Within HSE06+SOC, an Al0.75Ga0.25N/AlN heterostructure (substrate: Al0.75Ga0.25N(0001)) (remark: this method failed a lab check: barrier for holes) is found to have a valence-band edge of the first layer above that of the second layer of 0.118 eV.
Within a dielectric-dependent hybrid+SOC, a K0.5Na0.5NbO3/La0.5Bi0.5Al0.75In0.25O3 heterostructure (substrate: SrTiO3(001)) is found to have a valence-band edge of the first layer above that of the second layer of -0.552 eV, a calculated Eg(first layer) of 3.110 eV and a calculated Eg(second layer) of 4.112 eV.
Within HSE06+SOC, an Al0.25Ga0.75N/Al0.5625Ga0.4375N heterostructure (substrate: GaN(0001)) (remark: this method failed a lab check: barrier for holes) is found to have a valence-band edge of the first layer above that of the second layer of 0.148 eV.
Within a dielectric-dependent hybrid+SOC, a BaHf0.5Ti0.5O3/BaSnO3 heterostructure (substrate: BaSnO3(001)) is found to have a valence-band edge of the first layer above that of the second layer of 0.449 eV, a calculated Eg(first layer) of 4.13 eV and a calculated Eg(second layer) of 3.03 eV.
Within HSE06+SOC, an InP/AlP0.5Sb0.5 heterostructure (substrate: InP(001)) is found to have a valence-band edge of the first layer above that of the second layer of -0.341 eV, a calculated Eg(first layer) of 1.38 eV and a calculated Eg(second layer) of 1.39 eV.
Within a dielectric-dependent hybrid+SOC, an AgNbO3/SrTiO3 heterostructure (substrate: SrTiO3(001)) is found to have a valence-band edge of the first layer above that of the second layer of 0.602 eV, a calculated Eg(first layer) of 2.178 eV and a calculated Eg(second layer) of 3.447 eV.
Within a dielectric-dependent hybrid+SOC, a β-Al0.25Ga1.75O3/β-Al0.25In0.25Ga1.5O3 heterostructure (substrate: β-Ga2O3(001)) (remark: this method failed a lab check: barrier for holes) is found to have a valence-band edge of the first layer above that of the second layer of 0.000 eV.
Within HSE06+SOC, an Al0.625Ga0.375N/AlN heterostructure (substrate: GaN(0001)) (remark: this method failed a lab check: barrier for holes) is found to have a valence-band edge of the first layer above that of the second layer of 0.152 eV.
Within a dielectric-dependent hybrid+SOC, an AgTa0.75Nb0.25O3/K0.5Na0.5Ta0.75Nb0.25O3 heterostructure (substrate: AgTa0.75Nb0.25O3(001)) is found to have a valence-band edge of the first layer above that of the second layer of 0.740 eV, a calculated Eg(first layer) of 2.903 eV and a calculated Eg(second layer) of 3.666 eV.
Within a dielectric-dependent hybrid+SOC, β-Al0.5In0.25Ga1.25O3/β-In0.25Ga1.75O3 on β-Ga2O3(001) (remark: this method failed a lab check: barrier for holes) is found to have a valence-band edge of the first layer above that of the second layer of 0.027 eV.
SrTiO3/La0.5Bi0.5Sc0.5Lu0.5O3 on BaTiO3(001) was studied in a dielectric-dependent hybrid+SOC, where its valence-band edge of the first layer above that of the second layer equals -0.592 eV, its calculated Eg(first layer) equals 3.366 eV and its calculated Eg(second layer) equals 3.858 eV.
Within a dielectric-dependent hybrid+SOC, K0.5Na0.5NbO3/LaAl0.75Sc0.25O3 on LSAT(001) is found to have a valence-band edge of the first layer above that of the second layer of 0.010 eV, a calculated Eg(first layer) of 3.191 eV and a calculated Eg(second layer) of 5.935 eV.
a Zn0.625Cd0.375S0.5625Se0.4375/In0.125Al0.875As0.6875P0.3125 heterostructure (substrate: Ge(110)) was studied in HSE06+SOC, where its valence-band edge of the first layer above that of the second layer equals -0.682 eV, its calculated Eg(first layer) equals 2.27 eV and its calculated Eg(second layer) equals 1.99 eV.
Within a dielectric-dependent hybrid+SOC, a PbSnO3/Sr0.5Pb0.5Sn0.25Ti0.75O3 heterostructure (substrate: Sr0.5Pb0.5Sn0.25Ti0.75O3(001)) is found to have a valence-band edge of the first layer above that of the second layer of -0.264 eV, a calculated Eg(first layer) of 3.228 eV and a calculated Eg(second layer) of 2.756 eV.
Within a dielectric-dependent hybrid+SOC, a β-AlIn0.5Ga0.5O3/β-Al0.25In0.5Ga1.25O3 heterostructure (substrate: β-AlIn0.5Ga0.5O3(010)) (remark: this method failed a lab check: barrier for holes) is found to have a valence-band edge of the first layer above that of the second layer of -0.200 eV.
Within HSE06+SOC, an AlAs0.25P0.5Sb0.25/Al0.125Ga0.875P0.625Sb0.375 heterostructure (substrate: InP(001)) is found to have a valence-band edge of the first layer above that of the second layer of -0.487 eV, a calculated Eg(first layer) of 1.319 eV and a calculated Eg(second layer) of 0.989 eV.
a Ge/Al0.6875Ga0.3125P0.8125Sb0.1875 heterostructure (substrate: Ge(110)) was studied in HSE06+SOC, where its valence-band edge of the first layer above that of the second layer equals 1.001 eV, its calculated Eg(first layer) equals 0.716 eV and its calculated Eg(second layer) equals 1.668 eV.
a β-In0.25Ga1.75O3/β-Al0.25In0.25Ga1.5O3 heterostructure (substrate: β-Ga2O3(−201)) was studied in a dielectric-dependent hybrid+SOC (remark: this method failed a lab check: barrier for holes), where its valence-band edge of the first layer above that of the second layer equals 0.025 eV.
Within a dielectric-dependent hybrid+SOC, KTaO3/Ca0.5Pb0.5SnO3 on Ca0.5Pb0.5SnO3(001) is found to have a valence-band edge of the first layer above that of the second layer of -0.719 eV, a calculated Eg(first layer) of 3.73 eV and a calculated Eg(second layer) of 3.34 eV.
a GaAs/ZnSe heterostructure (substrate: GaAs(110)) was studied in HSE06+SOC, where its valence-band edge of the first layer above that of the second layer equals 0.945 eV, its calculated Eg(first layer) equals 1.304 eV and its calculated Eg(second layer) equals 2.318 eV. In the lab, the interface of GaAs with ZnSe shows a valence band offset of 1 eV (GaAs's edge is the higher, approximate value).
a Si0.125Ge0.875/GaP0.6875Sb0.3125 heterostructure (substrate: Ge(110)) was studied in HSE06+SOC, where its valence-band edge of the first layer above that of the second layer equals 0.335 eV, its calculated Eg(first layer) equals 0.767 eV and its calculated Eg(second layer) equals 1.476 eV.
a PbHfO3/Ba0.5Sr0.5HfO3 heterostructure (substrate: PbHfO3(001)) was studied in a dielectric-dependent hybrid+SOC, where its valence-band edge of the first layer above that of the second layer equals 1.127 eV, its calculated Eg(first layer) equals 3.484 eV and its calculated Eg(second layer) equals 5.985 eV.
Within a dielectric-dependent hybrid+SOC, β-Al0.25Ga1.75O3/β-AlGaO3 on β-Ga2O3(−201) (remark: this method failed a lab check: barrier for holes) is found to have a valence-band edge of the first layer above that of the second layer of 0.147 eV.
Within a dielectric-dependent hybrid+SOC, a β-Al1.25Ga0.75O3/β-Al0.25Ga1.75O3 heterostructure (substrate: β-Al0.5Ga1.5O3(−201)) (remark: this method failed a lab check: barrier for holes) is found to have a valence-band edge of the first layer above that of the second layer of -0.272 eV.